Within GGA-PBEsol, Sc4AuAg2In (R-3m) (remark: without LO-TO splitting) is found to have a highest-frequency Γ mode without LO–TO splitting of 215 cm⁻¹. BaMnF5 (P212121) was studied in r2SCAN+U (remark: without LO-TO splitting), where its highest-frequency Γ mode without LO–TO splitting equals 642 cm⁻¹. LaIr2Ga2 (I4/mmm) was studied in GGA-PBEsol (remark: without LO-TO splitting), where its highest-frequency Γ mode without LO–TO splitting equals 250 cm⁻¹. Within rVV10, TiSnTaS6 (P3m1) (remark: without LO-TO splitting) is found to have a highest-frequency Γ mode without LO–TO splitting of 363 cm⁻¹. K5AuCl4 (C2/m) was studied in GGA-PBEsol (remark: without LO-TO splitting), where its highest-frequency Γ mode without LO–TO splitting equals 158 cm⁻¹. Within r²SCAN, BaCa2In6O12 (P-6) (remark: without LO-TO splitting) is found to have a highest-frequency Γ mode without LO–TO splitting of 612 cm⁻¹. Ba2CuSi2O7 (P-421m) was studied in r²SCAN (remark: without LO-TO splitting), where its highest-frequency Γ mode without LO–TO splitting equals 994 cm⁻¹. NiAg4Al5 (P4/mmm) was studied in PET-OMat-S (machine-learned potential) (remark: without LO-TO splitting), where its highest-frequency Γ mode without LO–TO splitting equals 307 cm⁻¹. Within GGA-PBEsol, V3Mo3Sb2 (R32) (remark: without LO-TO splitting) is found to have a highest-frequency Γ mode without LO–TO splitting of 268 cm⁻¹. Hf2BiAs (R-3m) was studied in AM05 (remark: without LO-TO splitting), where its highest-frequency Γ mode without LO–TO splitting equals 250 cm⁻¹. MnCoSe2 (P-4m2) was studied in r2SCAN+rVV10 (remark: doubtful: it relaxed to a cell whose proportions differ from the given one's by over 8%; without LO-TO splitting), where its highest-frequency Γ mode without LO–TO splitting equals 251 cm⁻¹. Within r2SCAN+D3(BJ), LaNaOSe (P4/nmm) (on the lattice of LaAgOSe) (remark: without LO-TO splitting) is found to have a highest-frequency Γ mode without LO–TO splitting of 479 cm⁻¹. In4PSb3 (R3m) was studied in PET-OMAD-S (machine-learned potential) (remark: without LO-TO splitting), where its highest-frequency Γ mode without LO–TO splitting equals 294 cm⁻¹. Within r2SCAN+D3(BJ), La2In2O2Se3S (Pmc21) (remark: without LO-TO splitting) is found to have a highest-frequency Γ mode without LO–TO splitting of 564 cm⁻¹. La2PtS (R-3m) (on the lattice of La2PtSe) was studied in rev-vdW-DF2 (remark: without LO-TO splitting), where its highest-frequency Γ mode without LO–TO splitting equals 188 cm⁻¹. Within PET-OMat-S (machine-learned potential), Ti3MoCu2 (P-3m1) (remark: without LO-TO splitting) is found to have a highest-frequency Γ mode without LO–TO splitting of 237 cm⁻¹.